Compound & Space group & Case & Functional & Remark & Result \\
\hline
KFeSe2 & C2/c & - & r²SCAN & - & ρ 3.74 g/cm3; E$_{compound}$ − E$_{competing}$ phases 45 meV/atom; atomization energy per atom 3.53 eV atom⁻¹ \\
Na$_{2}$HBO$_{2}$ & No. 63 & - & r²SCAN shifted to the HSE06 gap & - & long-wavelength index of refraction 1.55; clamped-ion dielectric permittivity ε(∞) 2.41; index of refraction n for 589 nm light 1.57; Δn(λ → ∞) 0.072; double refraction for 589 nm light 0.077; ν$_{d}$ 45 \\
Sc2Pt2Al3Ge & Cm & - & r²SCAN & - & interband ε$_{2}$ at 0.5 eV 27; interband ε$_{2}$ at 0.75 eV 24; interband ε$_{2}$ at 1 eV 23; interband ε$_{2}$ at 1.25 eV 26; interband ε$_{2}$ at 1.5 eV 31; interband ε$_{2}$ at 2 eV 22 \\
Bi$_{2}$AgSe$_{3}$Cl & No. 11 & holes & r²SCAN with spin–orbit coupling & The undoped crystal's own electrons and holes change the coefficient by 10 μV/K or more up to 10¹⁸ per cm³ at 600 K and up to 10¹⁹ at 900 K, and the second set's often at heavier doping and lower temperature too. Those values hang on the gap, and on giving electrons and holes the same relaxation time. r2SCAN usually makes a gap too narrow. HSE06 gives these bands a gap of 0.81 eV & absolute Seebeck coefficient S(T = 600 K) at doping level N = 1e+18 cm⁻³ 404 μV/K; absolute Seebeck coefficient S(T = 600 K) at doping level N = 1e+19 cm⁻³ 504 μV/K; absolute Seebeck coefficient S(T = 600 K) at doping level N = 1e+20 cm⁻³ 312 μV/K; absolute Seebeck coefficient S(T = 600 K) at doping level N = 1e+21 cm⁻³ 122 μV/K \\
intermetallic La$_{3}$YBi$_{4}$ & No. 65 & - & r²SCAN+rVV10 & - & heat of formation -1.25 eV atom⁻¹ \\
holmium molybdenum boride HoMoB$_{4}$ & No. 55 & - & r²SCAN & 4f levels left out & computed E$_{g}$^dir 0.46 eV \\
tungsten arsenide WAs$_{2}$ & No. 12 & - & r²SCAN & - & computed band gap including spin-orbit coupling 0.00 eV \\
RhSn & P213 & (111) surface, ending in half a plane of Sn over Rh and, on the other side, ending in half a plane of Sn over 3 Rh & r²SCAN & - & avg. surface energy γ$_{s}$ 1.35 J/m^2; mean tensile surface stress τ (in-plane average) 1.3 N/m \\
scandium silver carbide Sc$_{2}$AgC & No. 166 & - & r²SCAN & - & heat of formation -0.44 eV atom⁻¹ \\
intermetallic Sr$_{7}$Pd$_{2}$Ag$_{2}$ & No. 44 & - & r²SCAN & - & Pd 4d electron count per atom (filled states) 9.7; DOS-weighted average of E − E$_{F}$ over occupied Pd 4d states -2.70 eV; Ag 4d electron count per atom (filled states) 9.9; DOS-weighted average of E − E$_{F}$ over occupied Ag 4d states -5.02 eV \\
PtBi2 & P31m & - & r²SCAN+rVV10 & - & ρλ figure of merit along the worst transport axis 34.3 ×10⁻¹⁶ Ω m² \\
silver zinc gallium telluride AgZnGaTe$_{3}$ & No. 8 & Ag vacancy ($\mathrm{V_{Ag}}$) & HSE06 & - & (0/-) defect level above the top of the valence band 0.03 eV; (0/-) defect level below the bottom of the conduction band 0.94 eV \\